DFT results

PtAgBr2F4 (C2/m, #12) / r2SCAN meta-GGA / unscreened free-carrier plasma energy ħω_p 2.32 eV / smallest eigenvalue of the unscreened plasma frequency tensor 0.59 eV / position of the lowest plasmon resonance 3.69 eV / transparency bandwidth above the plasmon resonance 0.35 eV / total solar absorptance of an opaque surface 70 % / T_lum (film thickness 10 nm) 75 %
CaYCo4 (F-43m) / r2SCAN meta-GGA / unscreened free-carrier plasma energy ħω_p 3.48 eV / position of the lowest plasmon resonance 8.53 eV / plasmonic FOM (−Re ε/Im ε) at 633 nm 0.44 / total solar absorptance of an opaque surface 38 % / T_lum (film thickness 10 nm) 24 % / mean ε2 over 800–2500 nm (interband only, no Drude term) 44
GaZnCuCo (P4mm, #99) / r2SCAN meta-GGA / unscreened free-carrier plasma energy ħω_p 5.24 eV / position of the lowest plasmon resonance 15.03 eV / plasmonic FOM (−Re ε/Im ε) at 633 nm 0.32 / total solar absorptance of an opaque surface 40 % / T_lum (film thickness 10 nm) 31 % / mean ε2 over 800–2500 nm (interband only, no Drude term) 26
InPdZr6 (I4/mmm, #139) / r2SCAN meta-GGA / unscreened free-carrier plasma energy ħω_p 2.90 eV / smallest eigenvalue of the unscreened plasma frequency tensor 2.19 eV / position of the lowest plasmon resonance 15.82 eV / plasmonic FOM (−Re ε/Im ε) at 633 nm 0.29 / total solar absorptance of an opaque surface 37 % / T_lum (film thickness 10 nm) 22 %
Sn4InPt3Sr2 (P-4m2, #115) / r2SCAN meta-GGA / unscreened free-carrier plasma energy ħω_p 4.82 eV / smallest eigenvalue of the unscreened plasma frequency tensor 3.92 eV / position of the lowest plasmon resonance 12.47 eV / plasmonic FOM (−Re ε/Im ε) at 633 nm 0.04 / total solar absorptance of an opaque surface 41 % / T_lum (film thickness 10 nm) 30 %
Sn3Pd12As (P4/mmm, #123) / r2SCAN meta-GGA / unscreened free-carrier plasma energy ħω_p 2.29 eV / smallest eigenvalue of the unscreened plasma frequency tensor 1.67 eV / plasmonic FOM (−Re ε/Im ε) at 633 nm 0.23 / total solar absorptance of an opaque surface 35 % / T_lum (film thickness 10 nm) 14 % / spectral extent of optical hyperbolicity 0.00 eV
SnAlV4 (Cmmm, #65) / r2SCAN meta-GGA / unscreened free-carrier plasma energy ħω_p 2.06 eV / smallest eigenvalue of the unscreened plasma frequency tensor 0.68 eV / position of the lowest plasmon resonance 17.87 eV / total solar absorptance of an opaque surface 48 % / T_lum (film thickness 10 nm) 16 % / spectral extent of optical hyperbolicity 0.00 eV
Sc3CuGa3Ge2 (P-62m) / r2SCAN meta-GGA / unscreened free-carrier plasma energy ħω_p 3.66 eV / smallest eigenvalue of the unscreened plasma frequency tensor 3.30 eV / position of the lowest plasmon resonance 15.29 eV / total solar absorptance of an opaque surface 43 % / T_lum (film thickness 10 nm) 20 % / spectral extent of optical hyperbolicity 0.00 eV
Zn4ScY (Immm, #71) / r2SCAN meta-GGA / unscreened free-carrier plasma energy ħω_p 5.01 eV / smallest eigenvalue of the unscreened plasma frequency tensor 4.47 eV / position of the lowest plasmon resonance 13.54 eV / plasmonic FOM (−Re ε/Im ε) at 633 nm 0.58 / total solar absorptance of an opaque surface 40 % / T_lum (film thickness 10 nm) 44 %
Ga2RuSc5 (Pbam, #55) / r2SCAN meta-GGA / unscreened free-carrier plasma energy ħω_p 2.32 eV / smallest eigenvalue of the unscreened plasma frequency tensor 2.18 eV / position of the lowest plasmon resonance 13.76 eV / plasmonic FOM (−Re ε/Im ε) at 633 nm 0.08 / total solar absorptance of an opaque surface 44 % / T_lum (film thickness 10 nm) 28 %
AlFe2CrC (P4/mmm, #123) / r2SCAN meta-GGA / unscreened free-carrier plasma energy ħω_p 2.72 eV / position of the lowest plasmon resonance 17.59 eV / total solar absorptance of an opaque surface 50 % / T_lum (film thickness 10 nm) 32 % / mean ε2 over 800–2500 nm (interband only, no Drude term) 29
Zr4NiPd (P4/mcc) / r2SCAN meta-GGA / unscreened free-carrier plasma energy ħω_p 2.57 eV / position of the lowest plasmon resonance 15.65 eV / plasmonic FOM (−Re ε/Im ε) at 633 nm 0.40 / total solar absorptance of an opaque surface 35 % / T_lum (film thickness 10 nm) 24 % / spectral extent of optical hyperbolicity 0.00 eV
AlMg2Y (P4/mmm, #123) / r2SCAN meta-GGA / unscreened free-carrier plasma energy ħω_p 4.84 eV / smallest eigenvalue of the unscreened plasma frequency tensor 4.20 eV / position of the lowest plasmon resonance 12.61 eV / total solar absorptance of an opaque surface 39 % / T_lum (film thickness 10 nm) 26 % / spectral extent of optical hyperbolicity 0.00 eV
PdTi2C (R-3m, #166) / r2SCAN meta-GGA / unscreened free-carrier plasma energy ħω_p 3.81 eV / smallest eigenvalue of the unscreened plasma frequency tensor 2.88 eV / position of the lowest plasmon resonance 10.73 eV / total solar absorptance of an opaque surface 46 % / T_lum (film thickness 10 nm) 31 % / spectral extent of optical hyperbolicity 0.00 eV
NiCuAl (Cmcm) / r2SCAN meta-GGA / unscreened free-carrier plasma energy ħω_p 6.20 eV / smallest eigenvalue of the unscreened plasma frequency tensor 5.01 eV / position of the lowest plasmon resonance 16.89 eV / plasmonic FOM (−Re ε/Im ε) at 633 nm 0.84 / total solar absorptance of an opaque surface 34 % / T_lum (film thickness 10 nm) 44 %
Ga4Pt3RuY2 (P-4m2, #115) / r2SCAN meta-GGA / unscreened free-carrier plasma energy ħω_p 4.39 eV / smallest eigenvalue of the unscreened plasma frequency tensor 3.41 eV / position of the lowest plasmon resonance 14.43 eV / plasmonic FOM (−Re ε/Im ε) at 633 nm 0.12 / total solar absorptance of an opaque surface 40 % / T_lum (film thickness 10 nm) 26 %
InNi2Sc4Si4 (C2/m, #12) / r2SCAN meta-GGA / unscreened free-carrier plasma energy ħω_p 2.04 eV / smallest eigenvalue of the unscreened plasma frequency tensor 1.56 eV / position of the lowest plasmon resonance 16.34 eV / total solar absorptance of an opaque surface 48 % / T_lum (film thickness 10 nm) 26 % / spectral extent of optical hyperbolicity 0.00 eV
Ga2Ta (Cmcm, #63) / r2SCAN meta-GGA / unscreened free-carrier plasma energy ħω_p 4.68 eV / smallest eigenvalue of the unscreened plasma frequency tensor 3.72 eV / position of the lowest plasmon resonance 17.08 eV / total solar absorptance of an opaque surface 47 % / T_lum (film thickness 10 nm) 23 % / spectral extent of optical hyperbolicity 0.00 eV
Zr8Hf (I4/mmm, #139) / r2SCAN meta-GGA / unscreened free-carrier plasma energy ħω_p 5.59 eV / smallest eigenvalue of the unscreened plasma frequency tensor 5.52 eV / position of the lowest plasmon resonance 8.10 eV / plasmonic FOM (−Re ε/Im ε) at 633 nm 0.29 / total solar absorptance of an opaque surface 36 % / T_lum (film thickness 10 nm) 26 %
InVRu2 (P4/mmm, #123) / r2SCAN meta-GGA / unscreened free-carrier plasma energy ħω_p 3.05 eV / smallest eigenvalue of the unscreened plasma frequency tensor 2.04 eV / position of the lowest plasmon resonance 14.35 eV / total solar absorptance of an opaque surface 42 % / T_lum (film thickness 10 nm) 12 % / spectral extent of optical hyperbolicity 0.00 eV
Ga3Zn4Pt4 (Immm, #71) / r2SCAN meta-GGA / unscreened free-carrier plasma energy ħω_p 5.76 eV / smallest eigenvalue of the unscreened plasma frequency tensor 5.31 eV / position of the lowest plasmon resonance 14.21 eV / plasmonic FOM (−Re ε/Im ε) at 633 nm 0.46 / total solar absorptance of an opaque surface 37 % / T_lum (film thickness 10 nm) 36 %
Zr2PdH2 (I4/mmm) / r2SCAN meta-GGA / unscreened free-carrier plasma energy ħω_p 4.90 eV / smallest eigenvalue of the unscreened plasma frequency tensor 4.77 eV / plasmonic FOM (−Re ε/Im ε) at 633 nm 0.44 / total solar absorptance of an opaque surface 43 % / T_lum (film thickness 10 nm) 46 % / mean ε2 over 800–2500 nm (interband only, no Drude term) 29
Sr2Pd4Ga3Si (P-4m2) / r2SCAN meta-GGA / unscreened free-carrier plasma energy ħω_p 4.59 eV / smallest eigenvalue of the unscreened plasma frequency tensor 3.13 eV / position of the lowest plasmon resonance 11.91 eV / plasmonic FOM (−Re ε/Im ε) at 633 nm 1.2 / total solar absorptance of an opaque surface 29 % / T_lum (film thickness 10 nm) 39 %
Rh8SbTe2 (Immm, #71) / r2SCAN meta-GGA / unscreened free-carrier plasma energy ħω_p 3.19 eV / smallest eigenvalue of the unscreened plasma frequency tensor 2.89 eV / position of the lowest plasmon resonance 17.72 eV / plasmonic FOM (−Re ε/Im ε) at 633 nm 0.23 / total solar absorptance of an opaque surface 36 % / T_lum (film thickness 10 nm) 16 %
Zn3CaSb3 (P63/m, #176) / r²SCAN+rVV10 / unscreened free-carrier plasma energy ħω_p 2.48 eV / smallest eigenvalue of the unscreened plasma frequency tensor 2.06 eV / position of the lowest plasmon resonance 12.94 eV / total solar absorptance of an opaque surface 62 % / T_lum (film thickness 10 nm) 40 % / spectral extent of optical hyperbolicity 0.00 eV
Mo3TiB4 (Amm2, #38) / r2SCAN meta-GGA / unscreened free-carrier plasma energy ħω_p 5.05 eV / smallest eigenvalue of the unscreened plasma frequency tensor 4.97 eV / position of the lowest plasmon resonance 23.89 eV / plasmonic FOM (−Re ε/Im ε) at 633 nm 0.00 / total solar absorptance of an opaque surface 40 % / T_lum (film thickness 10 nm) 22 %
LaPd5 (P6/mmm) / r2SCAN meta-GGA / unscreened free-carrier plasma energy ħω_p 4.00 eV / smallest eigenvalue of the unscreened plasma frequency tensor 3.73 eV / position of the lowest plasmon resonance 7.76 eV / plasmonic FOM (−Re ε/Im ε) at 633 nm 0.10 / total solar absorptance of an opaque surface 40 % / T_lum (film thickness 10 nm) 21 %
Pd4Y3P4 (Immm, #71) / r2SCAN meta-GGA / unscreened free-carrier plasma energy ħω_p 3.00 eV / smallest eigenvalue of the unscreened plasma frequency tensor 2.32 eV / position of the lowest plasmon resonance 16.75 eV / total solar absorptance of an opaque surface 55 % / T_lum (film thickness 10 nm) 32 % / spectral extent of optical hyperbolicity 0.00 eV
NiCu (P-3m1) / r2SCAN meta-GGA / unscreened free-carrier plasma energy ħω_p 5.65 eV / smallest eigenvalue of the unscreened plasma frequency tensor 5.09 eV / plasmonic FOM (−Re ε/Im ε) at 633 nm 0.56 / total solar absorptance of an opaque surface 28 % / T_lum (film thickness 10 nm) 23 % / spectral extent of optical hyperbolicity 0.00 eV
Ir7Si (Fm-3m, #225) / r2SCAN meta-GGA / unscreened free-carrier plasma energy ħω_p 7.32 eV / position of the lowest plasmon resonance 15.76 eV / plasmonic FOM (−Re ε/Im ε) at 633 nm 0.25 / total solar absorptance of an opaque surface 29 % / T_lum (film thickness 10 nm) 11 % / mean ε2 over 800–2500 nm (interband only, no Drude term) 49
Al3Zr2Si2 (C2/m, #12) / r2SCAN meta-GGA / unscreened free-carrier plasma energy ħω_p 4.38 eV / smallest eigenvalue of the unscreened plasma frequency tensor 4.04 eV / position of the lowest plasmon resonance 17.41 eV / total solar absorptance of an opaque surface 43 % / T_lum (film thickness 10 nm) 21 % / spectral extent of optical hyperbolicity 0.00 eV
Sc6NbIn5 (Cmmm) / r2SCAN meta-GGA / unscreened free-carrier plasma energy ħω_p 2.34 eV / smallest eigenvalue of the unscreened plasma frequency tensor 2.14 eV / position of the lowest plasmon resonance 13.23 eV / total solar absorptance of an opaque surface 46 % / T_lum (film thickness 10 nm) 23 % / spectral extent of optical hyperbolicity 0.00 eV